When In1 N5 Si3 (#9) is calculated with DFT-r2SCAN, the magnetic moment is 0.00 μB/formula unit.

When Ba1 La1 O6 V2 (#119) is calculated with r2SCAN+U, the net magnetic moment is 0.00 μB per formula unit.

We ran DFT-r2SCAN on Co1 Na5 O4 (#5) and found that its net magnetic moment is 0.00 μB/formula unit.

When Au5 Mo1 (#12) is calculated with DFT-PBEsol (remark: another spin order may be lower), the net magnetic moment is 0.72 μB per formula unit.